First-principles data

compound & symmetry & system & method & result \\
\hline
Ta3Rh4In & Pmma & - & r2SCAN & average interband dielectric loss factor ε″ over the 800–2500 nm band 52 \\
Cu4SnSiS6 & Cm & -3.6% biaxial strain in the (001) plane & r2SCAN & atomic volume 18 A^3/atom \\